First-principles data

* Rh₂VB₂ [P3₁, #144]: r²SCAN unit cell volume 157.9 Å³, number of atoms in the cell 15
* InMg₁₄LiSeS₁₅ [P2/m, #10]: HSE unit cell volume (32 atoms) 571.2 Å³
* SnGe₂Te₃ [Cm, #8]: GGA-PBEsol conventional cell volume (12 atoms) 335.0 Å³
* Sn₂CuAg [P-6m2, #187]: GGA-PBE conventional cell volume 172.3 Å³, number of atoms in the cell 8